First-principles data

[r2SCAN+U shifted to the HSE06 gap] AlMoO4Zn (Cmcm): long-wavelength index of refraction = 2.00, ε∞ = 4.01, index of refraction at 589 nm = 2.05, static electronic birefringence = 0.075, birefringence at a wavelength of 589 nm = 0.080, Abbe value = 27
[DD-RSH-CAM] AgIn2SbTe2 (Cmc21), Ag vacancy (V_{Ag}): (0/-1) CTL above the VBM = 0.07 eV, (0/-1) CTL below the CBM = 0.48 eV
[DFT-r2SCAN] Mn13Si3 (P4mm) (remark: the magnetic order is undecided): total magnetic moment per atom = 0.00 μB per atom
[r2SCAN+rVV10] BaCuS3 (P21): B0 = 47 GPa
[PET-MAD-S 1.6 (machine-learned potential)] Zr8Pd (I4/mmm): lowest optical phonon frequency at Γ (imaginary shown as negative) = -37.52 cm-1
[CAM-B3LYP] HgSeTe4Zn4 (Cm), under 4.5 GPa pressure: theoretical minimum direct energy gap = 4.519 eV
[r2SCAN+rVV10 with HSE06 band edges] CdMgSe2 (P-4m2), Li at the Mg position (Li_{Mg}) (remark: further charges may be stable): full width at half maximum of the emission band at 300 K for electron capture at charge 0 = 0.38 eV
[DFT-HSE06] 2H-AgAlO2: theoretical minimum direct energy gap = 4.130 eV